Simulation summary

Sn on Zn's site in Zn2SnO4 [Cmmm] (in the growth that favours it most) was studied in r2SCAN with HSE06 band edges (remark: further charges may be stable), where its formation energy with Fermi level in mid gap equals -1.04 eV.
Within r2SCAN with HSE06 band edges, a V_{F} center in gallium trifluoride [R-3c] (in the growth that favours it most) is found to have a formation energy with Fermi level in mid gap of -0.46 eV.